Simulation summary

With r2SCAN, we obtain for the (110) surface of fluorite-type PtAl2 (space group Fm-3m) (ending in PtAl2 over PtAl2) a directionally averaged tensile surface stress of 0.2 N/m.
Calculations on the (10-10) surface plane of PtZn2Ga (space group P6_3/mmc) (top layer a half-occupied layer of Ga, then PtZn2) with r2SCAN yield a directionally averaged tensile surface stress of 1.9 N/m.
Calculations on the (010) surface plane of Hf3GaN (space group Cmcm) (top layer a half-occupied layer of Ga, then 2 Hf) with r2SCAN yield a directionally averaged tensile surface stress of 1.8 N/m.
With r2SCAN, we obtain for the (0001) surface plane of Co2AuGe4 (space group R-3m) (top layer Ge, then Co) a directionally averaged tensile surface stress of 1.1 N/m.
With r2SCAN, we obtain for the (001) surface plane of Sr2WO5 (space group Pnma) (top layer Sr, then O) a directionally averaged tensile surface stress of 0.6 N/m.
With r2SCAN, we obtain for the (021) surface of ZnPt2AuO6 (space group Cmmm) (ending in 2 O over O) a directionally averaged tensile surface stress of 2.4 N/m.
Calculations on the (20-1) surface plane of Bi3Se2S2 (space group C2/m) (top layer BiSe, then S) with r²SCAN+rVV10 yield a directionally averaged tensile surface stress of 0.0 N/m.
With r2SCAN, we obtain for the (101) surface plane of SrFe2As2 (space group I4/mmm) (top layer As, then Fe) a directionally averaged tensile surface stress of 0.1 N/m.
With r2SCAN, we obtain for the (101) surface plane of BaSr3Ti4O12 (space group P4/mmm) (top layer a half-occupied layer of SrO, then TiO2, SrO, TiO2 and BaO) a directionally averaged tensile surface stress of 0.5 N/m.
With r2SCAN, we obtain for the (010) surface plane of DyCd3 (space group Cmcm) (top layer Cd, then Dy) a directionally averaged tensile surface stress of 0.5 N/m.
Calculations on the (100) surface plane of Cd2ZnTe2Se (space group Cmc2_1) (top layer CdTe, then ZnSe) with r²SCAN+rVV10 yield a directionally averaged tensile surface stress of 0.6 N/m.
With r2SCAN, we obtain for the (110) surface of Mn2FeGe3 (space group Cmmm) (ending in half a plane of MnGe over Ge) a directionally averaged tensile surface stress of 0.7 N/m.
With r2SCAN, we obtain for the (10-11) surface of CaCu5-type LaCu5 (space group P6/mmm) (ending in half a plane of Cu over Cu and LaCu2) a directionally averaged tensile surface stress of 1.4 N/m.
Calculations on the (112) surface plane of CdSiAs2 (space group P-4m2) (top layer As, then CdSi) with r2SCAN yield a directionally averaged tensile surface stress of 0.7 N/m.
Calculations on the (001) surface of Sr2Cu2S3 (space group C2/m) (ending in S over Cu) with r2SCAN yield a directionally averaged tensile surface stress of 0.2 N/m.
Calculations on the (102) surface plane of Hg3BeS4 (space group I-42m) (top layer S, then Hg3BeS2) with r2SCAN yield a directionally averaged tensile surface stress of 0.1 N/m.
With r2SCAN, we obtain for the (101) surface plane of Mn3Sn2 (space group Pnma) (top layer Sn, then 2 Mn) a directionally averaged tensile surface stress of 0.1 N/m.
With r2SCAN, we obtain for the (103) surface plane of PrRu2P2 (space group I4/mmm) (top layer Ru, then P) a directionally averaged tensile surface stress of 1.6 N/m.
Calculations on the (001) surface of MgIrP (space group P21/c) (ending in P over Mg) with r2SCAN yield a directionally averaged tensile surface stress of 2.1 N/m.
Calculations on the (010) surface plane of Mo2RuB2 (space group Pnnm) (top layer B, then Ru) with r2SCAN yield a directionally averaged tensile surface stress of 3.1 N/m.
With r2SCAN, we obtain for the (10-11) surface plane of ScAl3 (space group R-3m) (top layer a half-occupied layer of ScAl, then Sc) a directionally averaged tensile surface stress of 1.5 N/m.
Calculations on the (001) surface of Cu2ZnSiTe2S2 (space group C2) (ending in half a plane of Zn over Te) with r2SCAN yield a directionally averaged tensile surface stress of 0.4 N/m.
Calculations on the (001) surface plane of Sc5SiSe5 (space group C2/m) (top layer a half-occupied layer of Se, then ScSe) with r2SCAN yield a directionally averaged tensile surface stress of 0.4 N/m.
With r2SCAN, we obtain for the (110) surface plane of CsCl-type VRu (top layer VRu, then VRu) a directionally averaged tensile surface stress of 3.1 N/m.